Computed values

When Al4NiCuRh6 [I4/mmm] is calculated with PBEsol+DMFT, the long-time d-shell moment in the paramagnet (maximum over sites) is 0.785 Bohr magnetons and the highest instantaneous on-site magnetic moment of the d electrons is 1.152 Bohr magnetons.